band alignment in G0W0 (on r²SCAN's bands) predicts that a (010)-oriented BiNbO₄ surface (space group Pnna) (remark: about 0.6 eV more on a face of like energy) has a minimum carrier injection barrier from GaAs in G0W0 of 0.46 eV.